Calculations on Mg5Au2Bi2 [Cmce] with DFT-r2SCAN yield a conventional cell volume (Z = 4) of 824.0 Å³.
Calculations on Ba₄OS₃ [C2/m] with DFT-r2SCAN yield a conventional cell volume of 470.6 Å³ and a number of formula units Z of 2.
Calculations on Ag2CdSnSTe3 [Cm] with PET-OMat-S (machine-learned potential) yield a conventional cell volume of 514.7 Å³ and a number of atoms in the cell of 16.
With DFT-PBE, we obtain for CaH₃Ti [Pm-3m] a conventional cell volume (Z = 1) of 55.10 Å³ and a volume per atom of 11.02 Å³.
Calculations on wurtzite CdO [P63mc] with DFT-PBE yield a conventional cell volume of 68.20 Å³ and a number of atoms in the cell of 4.
Calculations on AsCrP₃ [C2/c] with DFT-PBE yield a conventional cell volume of 636.8 Å³ and a number of formula units Z of 8.
Calculations on GeSi5 [P3m1] with DFT (LDA) yield a conventional cell volume (6 atoms) of 120.8 Å³.
With DFT-PBEsol, we obtain for Mn₃Si₂W₃ [R32] a conventional cell volume (hexagonal axes, 24 atoms) of 305.0 Å³.
With DFT (LDA), we obtain for Ba₂CaMoO₆ [I4/m] a conventional cell volume of 281.4 Å³ and a number of atoms in the cell of 20.
Calculations on NiTiMoO6 [Pna21] with r2SCAN+U yield a conventional cell volume (Z = 4) of 385.6 Å³ and a volume per atom of 10.71 Å³.
With PET-OMat-S+D3(BJ) (machine-learned potential), we obtain for Sc2InN3 [I4/mmm] a conventional cell volume (Z = 2) of 140.9 Å³ and a volume per atom of 11.74 Å³.
With r2SCAN+rVV10, we obtain for GaLa₃P [C2/m] a conventional cell volume (20 atoms) of 617.4 Å³ and a volume per atom of 30.87 Å³.
Calculations on C₈PbSi₇ [Pm] with DFT (LDA) yield a conventional cell volume (16 atoms) of 173.2 Å³ and a volume per atom of 10.83 Å³.
Calculations on Br₆CaKY [P-31c] with r2SCAN+rVV10 yield a conventional cell volume (Z = 2) of 635.8 Å³ and a volume per atom of 35.32 Å³.
With r2SCAN+U, we obtain for CrV2O7 [C2] a conventional cell volume (Z = 2) of 253.8 Å³ and a volume per atom of 12.69 Å³.
With PET-OMat-S (machine-learned potential), we obtain for EuIn₂O₄ [C2/m] a conventional cell volume of 223.8 Å³ and a number of formula units Z of 2.
With PET-OMAD-S (machine-learned potential), we obtain for Cd₂MgS₂Te [P3m1] a conventional cell volume of 162.2 Å³ and a number of formula units Z of 1.
Calculations on MgRe₄Sc₅ [P4/mmm] with DFT-PBEsol yield a conventional cell volume of 180.1 Å³ and a number of formula units Z of 1.
With rev-vdW-DF2, we obtain for S [Pbam] a conventional cell volume of 82.49 Å³, a number of atoms in the cell of 4 and a volume per atom of 20.62 Å³.
Calculations on AgBr₈Cu₂K₃ [P-3m1] with r2SCAN+U+rVV10 yield a conventional cell volume of 422.1 Å³, a number of formula units Z of 1 and a volume per atom of 30.15 Å³.
With vdW-DF3-opt2, we obtain for InTe [Cm] a conventional cell volume of 286.2 Å³, a number of atoms in the cell of 8 and a volume per atom of 35.77 Å³.
With DFT (LDA), we obtain for cubic O₃PbTi a conventional cell volume (5 atoms) of 58.67 Å³.
With EAM (force field), we obtain for CoCu2 [P21/m] (remark: not the ground state) a conventional cell volume of 69.48 Å³ and a number of atoms in the cell of 6.
Calculations on ordered CdS₀.₅Se₀.₂₅Te₀.₂₅ [P3m1] with DFT-PBE yield a conventional cell volume of 233.2 Å³ and a number of atoms in the cell of 8.